Br1 Cl1 O1 Pa1 (R3m) by hybrid DFT (HSE06) -> calculated band-gap energy 2.09 eV
Ag1 Al2 Cu1 Te4 (I4̄2m) by hybrid DFT (HSE06) -> optical dielectric constant 7.56, refractive index 2.75, birefringence magnitude 0.043, optical reflectivity at photon energies below Eg 0.218, electronic polarisability 37.4 Å³ per formula unit
As2 O7 Tl4 (112̄1) (P3̄m1) by r2SCAN+rVV10 -> surface energy 0.45 J/m²
Ca2MnTiO6 (P21/c), at 300 K by r2SCAN+U -> median phonon mean free path for heat conduction 30 nm, median speed of heat-carrying phonons 4.4 km s⁻¹, τ_median of heat-conducting phonons 7.1 ps
In1 N1 Ti2 (P6₃/mmc) by DFT (r2SCAN) -> r2SCAN resistivity of a square wire of width 8 nm at 300 K, including any spin-orbit correction 54.0 μΩ cm, Drude relaxation time at 300 K (r2SCAN, with any spin-orbit correction) 12.6 fs, electrical resistivity due to phonon scattering at 77 K in the Ziman approximation, using r2SCAN with any correction for spin-orbit interaction 2.90 μΩ cm, r2SCAN plasma energy including any spin-orbit correction 3.40 eV, relative increase in electron-phonon resistivity with temperature at 300 K in r²SCAN (spin-orbit correction included, if any) 0.424 % per K, ρ_max/ρ_min over crystal directions 1.09
farringtonite (magnesium orthophosphate) by an optimally tuned hybrid (PBE-based) -> min. direct gap minus Eg (optimally tuned hybrid DFT) 0.03 eV, tuned percentage of short-range HF exchange 37.9 %, spread Ω of the Wannier function used in the optimal tuning 1.48 Å²
B4 Ho1 W1 (010) (Pbam), outermost layer B, subsurface B and Ho, from the bulk band edges by hybrid DFT (HSE06) (remark: 4f levels left out) -> surface IP 4.67 eV
C1 Lu2 Zn1 (P6₃/mmc) by PET-OMat-S (machine-learned potential) -> softest optical mode frequency at q = 0 (negative if unstable) 24.96 cm-1
Ba1 Te4 Y2 (Pnma), v(Y), Wyckoff site 4c, atomic coordinates 0.06, 0.25, 0.39 by hybrid DFT (HSE06) -> transition level ε(-/3-) measured from the VBM 0.62 eV, transition level ε(-/3-) measured down from the CBM 0.79 eV
Ti6VRh5 (Immm) by DFT (r2SCAN) -> bare intraband plasma frequency ħω_p 3.63 eV, lowest of the three principal unscreened plasma energies 2.75 eV, energy of the lowest-lying plasmon 10.58 eV, plasmonic figure of merit −ε′/ε″ at 633 nm 0.34, fraction of incident sunlight absorbed by an opaque specimen 38 %, visible light transmittance of a 10 nm film 23 %
chromium monogermanide (P2₁3), at a temperature of 300 K by DFT (r2SCAN) (remark: metallic, and in good metals electrons carry most of the heat; the lattice part leaves out scattering by electrons, so may be too high) -> κ_lat 3.9 W/m-K, isotopically pure κph 3.9 W/m-K, κL at 100 nm grain size 2.7 W/m-K, lattice thermal diffusivity αL 1.5 mm²/s, volumetric heat capacity at constant volume 2.65 MJ/(m³ K), heat-capacity-weighted anharmonic phonon linewidth as a percentage of frequency 1.9
Ca2 Ge2 O10 Ti1 Zr1 (P1̄) by hybrid DFT (HSE06) -> optical dielectric constant 3.69, refractive index 1.92, birefringence magnitude 0.123, optical reflectivity at photon energies below Eg 0.099, electronic polarisability 22.8 Å³ per formula unit
Pt3Pb2Se2 (Cmcm) by DFT (r2SCAN) -> electric field gradient (EFG) Vzz at selenium nuclei -5.78 ×10²¹ V/m², (Vxx − Vyy)/Vzz at the Se site 0.60
Fe8 Ti1 W3 (P3m1) by DFT (r2SCAN) -> electric field gradient (EFG) Vzz at titanium nuclei 0.21 ×10²¹ V/m², (Vxx − Vyy)/Vzz at the Ti site 0.00, Ti quadrupolar coupling magnitude 1.27 MHz, highest-frequency Ti NQR line 0.271 MHz
Ba3Pd4As4 (C2/m) by DFT (r2SCAN) -> electronic DOS at the Fermi energy 0.48 per eV per atom
Pd4 Pt5 Rh2 (C2/m) by DFT (r2SCAN) -> incompressibility 224 GPa
Nb3 Ti5 (Pmm2) by DFT (r2SCAN) -> shear modulus of elasticity 31 GPa, modulus of elasticity 87 GPa
DyCoB4 (Pbam) by r2SCAN, harmonic -> upper limit of the r2SCAN phonon spectrum 940 cm-1, lowest cell-doubling phonon frequency (r2SCAN, negative if imaginary) 62 cm-1, ω_upper/ω_lower of the lowest phonon gap (r2SCAN, 1 if none) 1.07, harmonic vibrational heat capacity per unit volume at 298 K calculated with r2SCAN 2.866 MJ/(m³·K)
Ni₃Sn₄(001)/ScAlN₂(110) [wurtzite (10-10)] interface by r2SCAN+rVV10 with HSE06 band edges (remark: this method failed a lab check: a barrier's change between two metals on one substrate) -> barrier height ΦBn 2.00 eV, barrier height ΦBp 2.21 eV
Ge1 N1 Sc4 Si1 (Cmcm) by DFT (r2SCAN) -> average Bader volume of Sc 11.4 Å3, average Bader volume of Ge 34.0 Å3, average Bader volume of Si 34.2 Å3, average Bader volume of N 13.3 Å3
mercury(II) metavanadate (011) (P1̄) by r2SCAN+rVV10 (remark: perhaps lowered by a distortion) -> surface energy 0.68 J/m²
Ca5Ge2Bi (I4/mcm) by DFT (r2SCAN) -> Bi quadrupolar coupling magnitude 84.9 MHz, highest-frequency Bi NQR line 14.1 MHz
ordered Cr₂As₀.₅P₀.₅ (P4/mmm), periodic 1/1 multilayer by hybrid DFT (HSE06) (remark: not the ground state) -> net magnetic moment μ 2.20 μB/atom
Er₅Si₃ on a Si(111) substrate, with B segregated at the interface by DFT (r2SCAN) -> interface energy E_int 0.61 J/m²